Computed values

ordered In0.25Al0.75Sb (P3m1, no. 156) was studied in r2SCAN (remark: without LO-TO splitting), where its highest optical phonon frequency at Γ equals 325 1/cm.
Within PBEsol, Mg2OS (Pmmn, no. 59) (at 6 GPa) (remark: without LO-TO splitting) is found to have a highest optical phonon frequency at Γ of 649 1/cm.
GaAlNAs (R3m, no. 160) was studied in PBEsol (remark: without LO-TO splitting), where its highest optical phonon frequency at Γ equals 658 1/cm.
Within HSE06+D3, GaSF (R3m) (at 6 GPa) (remark: without LO-TO splitting) is found to have a highest optical phonon frequency at Γ of 648 1/cm.